tetragonal rubidium nickel fluoride Rb₃NiF₇ in P4/mbm, #127 was studied in r2SCAN+U, where its electron effective mass along c equals 14 m_0.

Within DFT (r2SCAN), tetragonal terbium rhenium silicide Tb₂Re₃Si₅ in P4/mnc, #128 is found to have a rigidity modulus of 96.6 GPa, a modulus of elasticity in tension of 245 GPa, a Poisson ratio of 0.27, a mass per unit volume of 10.2 g/cc, a bulk modulus of elasticity of 172 GPa and a universal anisotropy index A^U of 0.14.

Holes in CuInZrSe2S in Cmcm was studied in r2SCAN + SOC (remark: The undoped crystal's own electrons and holes change the coefficient by 10 μV/K or more up to 10¹⁸ per cm³ at 600 K and up to 10¹⁹ at 900 K, and the second set's often at heavier doping and lower temperature too. Those values hang on the gap, and on giving electrons and holes the same relaxation time. r2SCAN usually makes a gap too narrow. HSE06 gives these bands a gap of 0.79 eV), where its peak τ-scaled power factor σS²/τ at room temperature under the constraint abs(S) ≥ 100 μV K⁻¹ equals 5.6 ×10¹⁰ W/(m K² s).

Y4Bi2SbAs in P2/m was studied in r2SCAN+rVV10, where its As quadrupolar coupling constant CQ (absolute value) equals 6.27 MHz and its highest As NQR frequency equals 3.52 MHz.

Within DFT (r2SCAN), trigonal KBa₂Pt₈ intermetallic in P3m1, #156 is found to have a ΔEf of -0.54 eV per atom.

Within DFT (r2SCAN), orthorhombic niobium nickel arsenide NbNiAs in Pnma, #62 is found to have a product of resistivity and electron mean free path along the least favourable axis of 51.8 ×10⁻¹⁶ Ω m².

Within DFT (r2SCAN), monoclinic CaGa₇ intermetallic in C2/m, #12 is found to have a ΔEf of -0.12 eV per atom.

The (112) surface of Tl2NiMnO6 in P21/c was studied in DFT (r2SCAN), where its surface formation energy equals 1.13 J/m².